First-principles data

Q: What does r2SCAN give for La3LuBeS7 (space group P63) (temp. 300 K)?
A: The lattice thermal conductivity is 1.9 W/(m K), the isotopically pure lattice thermal conductivity is 1.9 W/(m K), the lattice thermal conductivity in 100 nm grains is 1.3 W/(m K), the lattice thermal diffusivity is 1.2 mm²/s, the isochoric heat capacity is 1.59 MJ/(m³ K) and the heat capacity weighted anharmonic linewidth percent of frequency is 2.1.

Task: estimate the r2SCAN result for CuMg2(AsO4)2 (space group P-1) (temp. 300 K).
Answer: lattice thermal conductivity (a) 14 W/(m K), lattice thermal conductivity (b) 11 W/(m K) and lattice thermal conductivity (c) 9.8 W/(m K)

Task: estimate the r²SCAN+rVV10 result for GaS2 (space group P-1) (temp. 300 K).
Answer: lattice thermal conductivity (a) 11 W/(m K), lattice thermal conductivity (b) 1.5 W/(m K) and lattice thermal conductivity (c) 7.4 W/(m K)

Q: What does r²SCAN+U give for quadruple perovskite YMn3Al4O12 (temp. 600 K)?
A: The lattice thermal conductivity is 5.5 W/(m K), the isotopically pure lattice thermal conductivity is 5.9 W/(m K), the lattice thermal conductivity in 100 nm grains is 4.3 W/(m K), the lattice thermal diffusivity is 1.4 mm²/s, the isochoric heat capacity is 4.06 MJ/(m³ K) and the heat capacity weighted anharmonic linewidth percent of frequency is 2.9.

Task: estimate the r2SCAN result for BaTi2O5 (space group Pnma) (at 600 K).
Answer: lattice thermal conductivity 2.4 W/(m K), isotopically pure lattice thermal conductivity 2.4 W/(m K), lattice thermal conductivity in 100 nm grains 2.1 W/(m K), lattice thermal diffusivity 0.85 mm²/s, isochoric heat capacity 2.78 MJ/(m³ K) and heat capacity weighted anharmonic linewidth percent of frequency 5.4

Q: What does r²SCAN+rVV10 give for indium(II) sulfide (space group R3m) (temp. 600 K)?
A: The lattice thermal conductivity is 4.8 W/(m K), the isotopically pure lattice thermal conductivity is 4.8 W/(m K), the lattice thermal conductivity in 100 nm grains is 3.2 W/(m K), the lattice thermal diffusivity is 3.1 mm²/s, the isochoric heat capacity is 1.54 MJ/(m³ K) and the heat capacity weighted anharmonic linewidth percent of frequency is 1.8.

Q: What does r²SCAN+rVV10 give for SnGeSe2 (space group Pmc21) (temp. 300 K)?
A: The lattice thermal conductivity is 2.0 W/(m K), the isotopically pure lattice thermal conductivity is 2.0 W/(m K), the lattice thermal conductivity in 100 nm grains is 1.5 W/(m K), the lattice thermal diffusivity is 1.2 mm²/s, the isochoric heat capacity is 1.58 MJ/(m³ K) and the heat capacity weighted anharmonic linewidth percent of frequency is 1.8.

Q: What does r2SCAN give for Sr2HoSbO6 (space group P21/c) (at 300 K)?
A: The lattice thermal conductivity is 3.5 W/(m K), the isotopically pure lattice thermal conductivity is 3.5 W/(m K), the lattice thermal conductivity in 100 nm grains is 2.5 W/(m K), the lattice thermal diffusivity is 1.5 mm²/s, the isochoric heat capacity is 2.40 MJ/(m³ K) and the heat capacity weighted anharmonic linewidth percent of frequency is 2.5.

Q: What does r2SCAN give for orthorhombic Pr2SiO4Te (temp. 300 K)?
A: The lattice thermal conductivity (a) is 3.0 W/(m K), the lattice thermal conductivity (b) is 3.1 W/(m K) and the lattice thermal conductivity (c) is 2.2 W/(m K).

Q: What does r²SCAN+rVV10 give for SnTeSe (space group C2/m) (at 600 K)?
A: The lattice thermal conductivity is 1.6 W/(m K), the isotopically pure lattice thermal conductivity is 1.6 W/(m K), the lattice thermal conductivity in 100 nm grains is 1.3 W/(m K), the lattice thermal diffusivity is 1.2 mm²/s, the isochoric heat capacity is 1.39 MJ/(m³ K) and the heat capacity weighted anharmonic linewidth percent of frequency is 5.3.

Task: estimate the r²SCAN+rVV10 result for Bi4Te5S (space group Cm) (at 300 K).
Answer: lattice thermal conductivity 1.1 W/(m K), isotopically pure lattice thermal conductivity 1.1 W/(m K), lattice thermal conductivity in 100 nm grains 0.77 W/(m K), lattice thermal diffusivity 0.88 mm²/s, isochoric heat capacity 1.21 MJ/(m³ K) and heat capacity weighted anharmonic linewidth percent of frequency 3.5

Task: estimate the r²SCAN+U result for cubic Cr3B7O13Br (temp. 600 K).
Answer: lattice thermal conductivity 3.4 W/(m K), isotopically pure lattice thermal conductivity 3.4 W/(m K), lattice thermal conductivity in 100 nm grains 2.9 W/(m K), lattice thermal diffusivity 0.94 mm²/s, isochoric heat capacity 3.61 MJ/(m³ K) and heat capacity weighted anharmonic linewidth percent of frequency 8.0

Task: estimate the r2SCAN result for HoPS (space group Pnma) (temp. 300 K).
Answer: lattice thermal conductivity (a) 7.2 W/(m K), lattice thermal conductivity (b) 8.7 W/(m K) and lattice thermal conductivity (c) 3.3 W/(m K)

Task: estimate the r²SCAN+U result for silver cobaltite (space group P63/mmc) (temp. 600 K).
Answer: lattice thermal conductivity (a) 41 W/(m K), lattice thermal conductivity (b) 41 W/(m K) and lattice thermal conductivity (c) 20 W/(m K)

Q: What does r²SCAN+U give for monocalcium ferrite (space group Cmcm) (temp. 300 K)?
A: The lattice thermal conductivity is 6.4 W/(m K), the isotopically pure lattice thermal conductivity is 6.4 W/(m K), the lattice thermal conductivity in 100 nm grains is 4.7 W/(m K), the lattice thermal diffusivity is 2.1 mm²/s, the isochoric heat capacity is 3.07 MJ/(m³ K) and the heat capacity weighted anharmonic linewidth percent of frequency is 3.2.

Q: What does r²SCAN+U give for alpha-manganese(III) oxide hydroxide (temp. 600 K)?
A: The lattice thermal conductivity (a) is 3.6 W/(m K), the lattice thermal conductivity (b) is 21 W/(m K) and the lattice thermal conductivity (c) is 5.5 W/(m K).